Computed values

| compound | symmetry | case | theory | remark | result |
|---|---|---|---|---|---|
| rhombohedral LaNi3 | R-3m | - | GGA-PBEsol | - | mass density 8.94 g/cc; Fermi-level density of states 0.95 per eV per atom |
| rhombohedral NaTlO2 | R-3m | - | GGA-PBEsol | - | enthalpy of formation -1.15 eV atom⁻¹ |
| rhombohedral LaNi8 | R3m | - | r²SCAN | - | enthalpy of formation -0.07 eV atom⁻¹ |
| monoclinic Rb2Cu2HgP2 | C2/m | temperature: 300 | Boltzmann equation in PET-MAD, on a structure that the potential relaxed and DFT didn't | - | Tr(κL)/3 at 300 K (BTE, ML interatomic potential) 0.80 W m⁻¹ K⁻¹; largest principal value of the lattice thermal conductivity tensor at 300 K (machine learning interatomic potential, phonon BTE) 0.87 W m⁻¹ K⁻¹; lattice thermal conductivity along the least conductive direction at 300 K (BTE, machine-learned potential) 0.73 W m⁻¹ K⁻¹; lattice thermal conductivity anisotropy ratio κ_max/κ_min at 300 K (BTE, machine-learned potential) 1.19; κL,avg (300 K, isotopically pure, BTE, MLIP) 0.80 W m⁻¹ K⁻¹; mean relative phonon linewidth at 300 K (BTE, machine-learning potential) 3.6 % |
| rhombohedral CaTi4CN4 | R-3m | - | PBEsol with the coupling to phonons | - | γ 10.39 mJ/(mol K²) |
| Li4YbAs2 | R-3m | - | GGA-PBEsol | the magnetic order is undecided | net magnetic moment μ 0.01 Bohr magnetons per atom |
| monoclinic TlGa4As2P3 | C2 | - | r2SCAN+rVV10 | - | mass density 5.43 g/cc; energy above the convex hull of competing phases 54 meV atom⁻¹; cohesive energy 3.47 eV atom⁻¹ |
| LiSnF3 | R3m | - | HSE06+D3 | - | net magnetic moment μ 0.00 Bohr magnetons per atom |
| hexagonal ScI3 | P6_3/mcm | - | r2SCAN+rVV10 | - | net magnetic moment μ 0.00 Bohr magnetons per atom |
| monoclinic ThSe3 | P2_1/m | - | HSE | - | computed bandgap 2.11 eV |
| tetragonal TaPt2Zn | I4/mmm | - | r²SCAN | - | enthalpy of formation -0.58 eV atom⁻¹ |
| tetragonal Cs4UO5 | I4/m | - | HSE | - | computed bandgap 3.36 eV |